We ran r2SCAN+rVV10 on Cs3TaS4 (space group P213) and found that its volume of the unit cell is 1149 Å³, its number of atoms in the cell is 32 and its volume per atom is 35.92 Å³.

We ran r2SCAN on ZrTaGe2 (space group P4/mmm) and found that its unit cell volume (Z = 1) is 76.09 Å³.

We ran MACE-MPA-0 (machine-learned potential) on trigonal dititanium carbide (space group R-3m) and found that its conventional cell volume (hexagonal axes) is 118.4 Å³ and its number of atoms in the cell is 9.

We ran PBEsol on FeNiB2 (space group P21/c) and found that its unit cell volume (Z = 4) is 123.2 Å³.

We ran r2SCAN on CoIn2Ga6 (space group Fm-3m) and found that its cell volume (36 atoms) is 668.9 Å³.

When Mg6AlGa (space group P4/mmm) is calculated with LAK, the volume of the unit cell is 162.8 Å³ and the number of formula units Z is 1.

When Ba2Cm(BO3)2Cl (space group P21/m) is calculated with r2SCAN, the volume of the unit cell (24 atoms) is 400.3 Å³.

When Sr6P3N (space group R-3) is calculated with r2SCAN+rVV10, the cell volume (hexagonal axes, Z = 6) is 1873 Å³ and the volume per atom is 31.21 Å³.

We ran r2SCAN on ZnCdAl2As2O2 (space group P21) and found that its unit cell volume (16 atoms) is 280.6 Å³.

We ran rVV10 on WHf2S5Te (space group P3m1) and found that its volume of the unit cell is 197.6 Å³ and its number of atoms in the cell is 9.

We ran r2SCAN on RbCuPdSe5 (space group P21/m) and found that its unit cell volume is 414.9 Å³ and its number of formula units Z is 2.

When FeCoAgPb (space group F-43m) is calculated with CHGNet 0.3.0 (machine-learned potential), the cell volume V is 268.7 Å³ and the number of formula units Z is 4.

When WNb2VC4 (space group Pmm2) is calculated with SevenNet-l3i5 (machine-learned potential), the unit cell volume (Z = 1) is 85.69 Å³ and the volume per atom is 10.71 Å³.

We ran MACE-MPA-0 (machine-learned potential) on Ag2ZnSiSe2Te2 (space group C2) and found that its unit cell volume (16 atoms) is 445.9 Å³.

When YLuAl2O6 (space group Pmma) is calculated with PBE, the cell volume V (20 atoms) is 205.0 Å³.

When KYSe2 (space group C2/m) is calculated with TM, the volume of the conventional unit cell is 230.6 Å³ and the number of formula units Z is 2.

When SnPtSSe3 (space group Pm) is calculated with rev-vdW-DF2, the conventional cell volume is 273.1 Å³ and the number of atoms in the cell is 12.

When ScAl7O12 (space group Pc) is calculated with r2SCAN, the volume of the unit cell (Z = 2) is 354.0 Å³ and the volume per atom is 8.850 Å³.

We ran r2SCAN+U on MnFeNb4O12 (space group P21) and found that its unit cell volume is 420.5 Å³, its number of formula units Z is 2 and its volume per atom is 11.68 Å³.

When Hg5S3Te2 (space group I-4m2) is calculated with PBEsol, the unit cell volume (20 atoms) is 575.3 Å³ and the volume per atom is 28.77 Å³.

When lithium boronitride (space group P42/mnm) is calculated with r2SCAN, the volume of the unit cell is 111.1 Å³ and the number of formula units Z is 2.

When CaSbCl6 (space group C2/m) is calculated with r2SCAN+rVV10, the cell volume V (16 atoms) is 441.4 Å³.

When Si7Ge (space group P-43m) is calculated with PBE, the unit cell volume is 167.1 Å³ and the number of atoms in the cell is 8.

When Ba2PtAu2 (space group C2/m) is calculated with r2SCAN, the cell volume is 598.0 Å³ and the number of atoms in the cell is 20.